Computed values

| crystal | symmetry | case | functional | remark | result |
|---|---|---|---|---|---|
| L21 Cu2InSc | - | - | r2SCAN | - | plasma frequency ωp 5.03 eV; rms Fermi velocity ⟨v_F²⟩^(1/2) 6.54 ×10⁵ m/s; bulk resistivity × electron mean free path 13.5 ×10⁻¹⁶ Ω m² |
| AgFeO4Se | Pnma | - | r2SCAN+U+rVV10 | - | ΔEf -0.95 eV per atom |
| BaMgNSrZn | Pmm2 | 2/2 SL | HSE06 | - | ΔEf -0.24 eV per atom |
| Ba2CoCu2O2S2 | I4/mmm | P = 6 GPa | PBEsol | - | min. optical phonon freq. at Γ (imag. as negative) 85.85 1/cm |
| Li2NiO4Sn | I-4m2 | - | r2SCAN+U | - | nearest-neighbour bond length d(Sn–O) 2.02 Å; nearest-neighbour bond length d(Li–O) 2.09 Å; nearest-neighbour bond length d(Ni–O) 2.09 Å |
| YB12/N-terminated diamond(100) Schottky contact | - | - | r2SCAN | - | specific interfacial energy 1.64 J m-2 |
| W5Se6Te4 | P-3m1 | - | EV93 | - | density of states within about 0.4 eV of the Fermi energy 0.391 states/eV per atom |
| paratellurite (tellurium dioxide) | - | vanadium dopant on a Te site, 1 out of 8 | Hartree-Fock | - | net spin magnetic moment per cell 1 μ_B; highest spin moment of any atom 0.849 μ_B |
| BiPb2NbO6 | Amm2 | - | PBEsol | without LO-TO splitting | highest optical phonon frequency at Γ 779 1/cm |
| AlO4W | Cmmm | for T = 300 K | r2SCAN+U | - | third-order anharmonic force in classically sampled thermal configurations as a percent of the harmonic force 13; 4ph percentage of the scattering rate of heat-carrying modes 4; coherences' conductivity κC as a percentage of total lattice thermal conductivity 2 |
| CuAu-ordered AsGa2P | - | - | r2SCAN | - | unit-cell edge length a 3.929 Å; c lattice constant 5.561 Å; crystallographic density Dx 4.745 g cm⁻³; average nearest-neighbor distance 2.393 Å |
| Sr2TaO3N | Cmcm | holes | r2SCAN+SOC | - | thermoelectric power at 600 K and a carrier density of 1e+18 cm⁻³ 593 uV/K; thermoelectric power at 600 K and a carrier density of 1e+19 cm⁻³ 394 uV/K; thermoelectric power at 600 K and a carrier density of 1e+20 cm⁻³ 198 uV/K; thermoelectric power at 600 K and a carrier density of 1e+21 cm⁻³ 42 uV/K |